Computed values

## Sn2Te2Se (Cmc21), -1.5% uniaxial deformation along [100]
GGA-PBEsol results
calculated band gap: 0.0 eV